First-principles data

Calculations on Li6GeBr8 (space group Fm-3m) with DFT (r2SCAN) yield a lithium phonon band centre of 192 cm^-1, a germanium phonon band centre of 116 cm^-1 and a bromine phonon band centre of 88 cm^-1.